Calculated properties

According to r2SCAN meta-GGA, orthorhombic Ge2 O8 Ti1 Zr1 (space group C222, orthorhombic) has a cell volume V of 280.2 Å³ and a number of formula units Z of 2.